Ca2NF (Fd-3m) was studied in DFT-r2SCAN, where its Fröhlich coupling constant αh equals 8.7 and its dimensionless Fröhlich coupling strength for conduction electrons equals 2.3.
Within DFT-r2SCAN, LiSr3Be3(BO3)3F4 (R3m) (at 300 K) is found to have a lattice thermal conductivity along the a axis of 1.9 W/(m·K), a lattice thermal conductivity along [010] of 1.9 W/(m·K) and a κ_lat (c axis) of 1.6 W/(m·K).
Within DFT-r2SCAN, InScSr (P4/nmm) is found to have a volume per atom of 32.4 A^3/atom.
BaGa2Te4 (I422) was studied in r²SCAN+rVV10, where its compression modulus equals 27 GPa.
Within DFT-r2SCAN, the (101) surface of CaZnF4 (I41/a) (ending in F over Ca, from the bulk band edges) is found to have a conduction band minimum below the vacuum level of 1.26 eV.
Within DFT-r2SCAN, BaIrTe (P-6m2) (remark: doubtful) is found to have an average Fermi velocity of 3.867 10⁵ m/s.
Sr3PbSeS3 (P4/nmm) was studied in r²SCAN+rVV10, where its modulus of elasticity in shear equals 33 GPa and its Young's modulus E equals 82 GPa.
Within r²SCAN+U+rVV10, CuLaO2 (P2_1/m) is found to have a compression modulus of 100 GPa. Experimentally, CuLaO2 (delafossite, rhombohedral, R-3m) has a bulk modulus of 154 GPa (powder, high-pressure XRD).
Within r²SCAN with HSE06 band edges, Ni(Mg) in Bi2Mg4O9 (P-3c1) (4d (1/3, 2/3, z) with z = 0.02) is found to have a (2+/+) double donor level above the valence band of 1.41 eV, a (2+/+) double donor level below the conduction band of 1.44 eV, a (+/0) donor level above the valence band of 1.75 eV and a donor ionization energy (+/0) of 1.10 eV.
Within r²SCAN+rVV10 shifted to the HSE06 gap, TlPt2S3 (R-3m) is found to have a no(589 nm) of 5.33 and a refractive index at 589 nm for light polarized along c of 4.55.
thiogallate-type Al2CdSe4 (temp. 300 K) was studied in r²SCAN+rVV10, where its percentage ratio of third-order to harmonic forces under classical thermal sampling equals 18, its % of heat-carrying phonon scattering from 4ph processes equals 9 and its coherences' conductivity κC as a percentage of total lattice thermal conductivity equals 1.
mullite-type Al4Bi2O9 was studied in DFT-HSE06, where its computed smallest direct gap equals 4.09 eV, its computed band gap including spin-orbit coupling equals 3.92 eV and its computed direct gap Eg,dir with spin-orbit coupling included equals 3.92 eV.
Within r²SCAN+rVV10, BaCa4Te5 (I4/mmm) is found to have a volume per atom of 34.5 A^3/atom.
As2CsCu3K2 (R-3m) was studied in r²SCAN+rVV10, where its average volume of cesium atoms by Bader partitioning equals 35.8 Å³, its average volume of potassium atoms by Bader partitioning equals 20.5 Å³, its average volume of copper atoms by Bader partitioning equals 19.9 Å³ and its average volume of arsenic atoms by Bader partitioning equals 32.8 Å³.
Within N12, Ag2Se2Sr (R-3m) is found to have a lowest ω_opt(Γ) (< 0 if imaginary) of 53.44 cm^-1.
AgCuF4 (C2/c) was studied in r²SCAN shifted to the HSE06 gap, where its long-wavelength limit of the optical refractive index n∞ equals 2.90, its electronic contribution to the dielectric constant equals 8.38, its refractive index at a wavelength of 589 nm equals 1.23, its zero-frequency electronic birefringence Δn(0) equals 0.579, its Δn at 589 nm equals 1.693 and its direct absorption edge (α = 1 μm⁻¹) equals 1.31 eV.
Within DFT-PBEsol, Co2Ni2Ru (R-3m) (+1.6% biaxial strain in (0001), no Poisson relaxation) is found to have an electronic DOS in a window of about ±0.2 eV centered on the Fermi energy of 1.257 states/eV per atom, a spin polarization P close to the Fermi level of -36.51 %, a largest atomic spin magnetic moment of 1.742 Bohr magnetons, an energy difference ΔE with respect to the unstrained lattice of 10.46 meV atom⁻¹ and a ⟨σ∥⟩ (tension positive) of 8.933 GPa.
CsPbRbSn (C2/c) was studied in DFT-HSE06, where its computed energy gap equals 0.92 eV.
Within DFT-HSE06, Ba4TeSeS2 (P2/m) is found to have a computed energy gap of 2.53 eV.
Within DFT-r2SCAN, Ga2MgP4Sn (I-4) is found to have a volume per atom of 22.5 A^3/atom.
O2V (I4/m) was studied in r²SCAN+U, where its rms atomic displacement of vanadium per Cartesian direction at 298 K equals 0.068 Å and its rms atomic displacement of oxygen per Cartesian direction at 298 K equals 0.075 Å.
Within r²SCAN with spin–orbit coupling, Bi2SeTe2 (P2_1/m) (remark: The undoped crystal's own electrons and holes change the coefficient by 10 μV/K or more up to 10¹⁹ per cm³ at 300 K, up to 10²⁰ at 600 K and up to 10²¹ at 900 K, and the second set's often at heavier doping and lower temperature too. Those values, of which some even have their sign reversed, hang on the gap, and on giving electrons and holes the same relaxation time. r2SCAN usually makes a gap too narrow. HSE06 gives these bands a gap of 0.17 eV) is found to have a S (undoped, 300 K) of -115 μV K⁻¹, a S (undoped, 600 K) of -135 μV K⁻¹ and a S (undoped, 900 K) of -129 μV K⁻¹.
Within r²SCAN+U, Br6FrNp (R-3m) is found to have a convex hull distance ΔE_hull of 68 meV atom⁻¹ and a crystallographic density Dx of 4.88 g cm⁻³.
B4CoY (I4/mmm) was studied in DFT-r2SCAN, where its dNN(B–B) equals 1.69 Å, its minimum cobalt–boron bond distance d_min equals 2.07 Å and its minimum yttrium–boron bond distance d_min equals 2.72 Å.